Computed values

Q: What does r2SCAN+rVV10 give for Rb2K2BeAs2 [R-3m]?
A: The mean on site force constant (Rb) is 26 N/m, the mean on site force constant (K) is 24 N/m, the mean on site force constant (Be) is 137 N/m and the mean on site force constant (As) is 92 N/m.

Task: estimate the r2SCAN+U result for orthorhombic LuFeO3 [Pnma].
Answer: mean on site force constant (Lu) 226 N/m, mean on site force constant (Fe) 257 N/m and mean on site force constant (O) 187 N/m

Task: estimate the DFT (r2SCAN) result for monoclinic double perovskite barium neodymium niobate [C2/m].
Answer: mean on site force constant (Ba) 88 N/m, mean on site force constant (Nd) 231 N/m, mean on site force constant (Nb) 402 N/m and mean on site force constant (O) 148 N/m

Task: estimate the r2SCAN+rVV10 result for ordered ZnSnSb1.5P0.5 [C2].
Answer: mean on site force constant (Zn) 96 N/m, mean on site force constant (Sn) 149 N/m, mean on site force constant (Sb) 137 N/m and mean on site force constant (P) 156 N/m